formula; space group; theory; result
Pd6YSb; P4/mmm; optPBE-vdW; "cell volume V 138.3 Å³; number of formula units Z 1; volume per atom 17.28 Å³"
Pt3S; Cmcm; r²SCAN; "cell volume V 260.7 Å³; number of formula units Z 4"
Co2KAs2; I4/mmm; r²SCAN; cell volume V (10 atoms) 191.2 Å³
NaAs; P4/mmm; optB88-vdW; "cell volume V 41.61 Å³; number of atoms in the cell 2; volume per atom 20.81 Å³"
Pd2BaSi2; P4/nmm; r²SCAN; cell volume V (10 atoms) 209.8 Å³
BaCdTiSe4; P4/nbm; SevenNet-0 (machine-learned potential); "cell volume V (14 atoms) 455.3 Å³; volume per atom 32.52 Å³"
Na3Pu3TaS8; R-3m; r²SCAN; "cell volume V (hexagonal axes) 1092 Å³; number of atoms in the cell 45"
ZrHf3; Cmmm; GGA-PBEsol; cell volume V (8 atoms) 173.7 Å³
MnInO3 (indium manganite); Cc; r²SCAN; "cell volume V 225.6 Å³; number of formula units Z 4; volume per atom 11.28 Å³"
CaMnHf2Se6; R3; r²SCAN; "cell volume V (hexagonal axes, 30 atoms) 756.6 Å³; volume per atom 25.22 Å³"
NaAuF4 (sodium tetrafluoroaurate); I4/mcm; r²SCAN; "cell volume V 328.8 Å³; number of atoms in the cell 24"
MoZrS4; P-6m2; rVV10; cell volume V (Z = 1) 123.5 Å³
GaIrSr; Imma; r²SCAN; "cell volume V 237.1 Å³; number of formula units Z 4"
AgAuYCa; F-43m; HSE; cell volume V (Z = 4) 382.2 Å³
HfSb; P63/mmc; r2SCAN+rVV10; cell volume V (Z = 4) 191.9 Å³
AlIrZrCa; F-43m; HSE; "cell volume V 288.6 Å³; number of formula units Z 4"
IrMo3O8; R-3; GGA-PBE; cell volume V (hexagonal axes, Z = 3) 372.3 Å³
trirutile WV2O6; -; r²SCAN; "cell volume V 189.4 Å³; number of formula units Z 2"
Al2O3; Cm; r²SCAN; cell volume V (90 atoms) 894.6 Å³
rhombohedral aluminum carbide; -; HSE; "cell volume V (hexagonal axes) 239.6 Å³; number of formula units Z 3"
Ta2La5O12; C2/m; HSE; cell volume V (38 atoms) 589.0 Å³
SnInPd2; P4/mmm; r²SCAN; cell volume V (Z = 2) 149.0 Å³
Ti3Pd4Sb4; I-42m; GGA-PBEsol; "cell volume V 455.1 Å³; number of atoms in the cell 22; volume per atom 20.69 Å³"
Mg4PbP2Bi2; P4/mmm; PET-OMat-S (machine-learned potential); cell volume V (Z = 1) 258.7 Å³